First-principles data

GaMoO3 (space group R-3), ion: Cu, by: interstitial, directions: 1 | a search for hops corrected in HSE06 (with a learned potential, which alone relaxed some or all structures) (remark: here with no correction for the supercell's size) | HSE06-calculated migration energy E_m of Cu_i along the easiest route: 1.41 eV
foordite tin niobate | HSE06 (on a learned potential's structures, which DFT didn't relax again where its forces were small, with any size correction from that potential's own relaxations, and in HSE06's lattice) | HSE06-calculated migration energy E_m of Cu_i along the easiest route: 0.376 eV